{"formula": "Sn₅Ge₄Si", "sg": "Imm2", "case": "at 2 GPa", "xc": "PET-OMat-S (machine-learned potential)", "lowest optical phonon at the zone centre (negative if imaginary) [cm⁻¹]": 31.86}
{"formula": "CdZnTeS", "sg": "R3m", "xc": "DFT (r2SCAN)", "energy above competing phases [meV/atom]": 75, "cohesive energy [eV/atom]": 2.63}